r2SCAN+rVV10 run on C26H22N4O4 (P-1) finished: electron effective mass = 2.90 m0
r2SCAN+rVV10 run on Li6I5Br (C2/m) finished: electron effective mass = 0.37 m0
r2SCAN+rVV10 run on 3R-MoSe2 finished: electron effective mass = 0.67 m0; vs measured: MoSe2 (P63/mmc): electron mass = 0.8 m_e (monolayer)
r2SCAN+rVV10 run on NpHI6 (C2/m) finished: electron effective mass = 3.80 m0
r2SCAN+rVV10 run on Rb3TeSe (P-6) finished: electron effective mass = 0.35 m0
r2SCAN+rVV10 run on AsSCl (P21/c) finished: electron effective mass = 0.87 m0
r2SCAN+rVV10 run on C12H10Li2O6 (C2/c) finished: electron effective mass = 2.90 m0
r2SCAN run on Cd2ZnSSe2 (Cmc21), +1.2% [100] uniaxial strain finished: electron effective mass = 0.13 m0
r2SCAN+rVV10 run on CsHgTe (Immm) finished: electron effective mass = 0.27 m0
r2SCAN+rVV10 run on CsK(OH)I (P21/m) finished: electron effective mass = 0.38 m0
r2SCAN+rVV10 run on Tl2Hg2PdCl8 (C2/m) finished: electron effective mass = 2.40 m0
HSE06+D3 run on PbRuO3 (P21/m) finished: electron effective mass = 1.40 m0